Computed values

## La3CBi in Cmmm
r2SCAN+rVV10 results
mean La Bader volume: 25.8 Å³
mean C Bader volume: 17.9 Å³
mean Bi Bader volume: 46.2 Å³

## BiNiIrO6 in P42nm, evaluated at temperature T = 600 K
r2SCAN+U results
percentage ratio of third-order to harmonic forces under classical thermal sampling: 19
percent 4-phonon contribution to τ⁻¹ of heat-carrying phonons: 9
coherence contribution to lattice thermal conductivity in percent: 7